crystal, space group, functional, result
Fe2 Ni3 O8 Si1, "R-3m, no. 166", r²SCAN, "unit-cell volume (hexagonal axes, Z = 3) 408.7 Å³"
C4 N4 Ni1 Pt1, "Cmmm, no. 65", r²SCAN, unit-cell volume (Z = 2) 343.8 Å³; volume per atom 17.19 Å³